Computed values

[TM] Zr2Ta2Se7Te in Pm, no. 6: electronic DOS in a window of about ±0.4 eV centered on the Fermi energy = 0.420 states/eV per atom
[HSE06] Y4SiSb2 in I-42d, no. 122, Lu substitutional on Y, substitution level 1/16: electronic DOS in a window of about ±0.4 eV centered on the Fermi energy = 0.700 states/eV per atom
[PBEsol] MoCo2Pt in I4/mmm, no. 139, under 10 GPa pressure: electronic DOS in a window of about ±0.4 eV centered on the Fermi energy = 1.156 states/eV per atom, largest local magnetic moment (spin contribution) = 0.734 μ_B
[r2SCAN] Pt3Al in P4/mbm, no. 127, Bi substitutional on Pt (site 3 of 3), substitution level 1/24: electronic DOS in a window of about ±0.4 eV centered on the Fermi energy = 0.409 states/eV per atom
[LDA (VWN)] Al4HfZrN4 in P2/m, no. 10: electronic DOS in a window of about ±0.4 eV centered on the Fermi energy = 0.271 states/eV per atom
[r2SCAN] Ca2Ag in I4/mcm, no. 140: electronic DOS in a window of about ±0.4 eV centered on the Fermi energy = 0.725 states/eV per atom
[vdW-DF3-opt2] AgGa2Se4 in I-4, no. 82: electronic DOS in a window of about ±0.4 eV centered on the Fermi energy = 0.624 states/eV per atom
[HSE12] La4SbAs2Te in P2/m, neutral Sb vacancy, 32-atom cell: electronic DOS in a window of about ±0.4 eV centered on the Fermi energy = 0.321 states/eV per atom
[HSE12s] Mg3Hf3NiPd5 in Cmm2, no. 35, under 8 GPa pressure: electronic DOS in a window of about ±0.4 eV centered on the Fermi energy = 0.448 states/eV per atom
[PBEsol] RaSrCaFeS6 in F-43m, no. 216, collinear AFM, moments changing sign from one (111) plane to the next: electronic DOS in a window of about ±0.4 eV centered on the Fermi energy = 0.789 states/eV per atom, largest local magnetic moment (spin contribution) = 1.972 μ_B, energy difference E − E(FM start) = 10.19 meV per Fe atom
[r2SCAN] CrPdNi6 in P4/mmm, no. 123: electronic DOS in a window of about ±0.4 eV centered on the Fermi energy = 1.164 states/eV per atom, spin polarization near EF = -41.90 %, largest local magnetic moment (spin contribution) = 2.669 μ_B
[PBEsol] ScCu4As2 in P42/mnm, no. 136: electronic DOS in a window of about ±0.4 eV centered on the Fermi energy = 0.316 states/eV per atom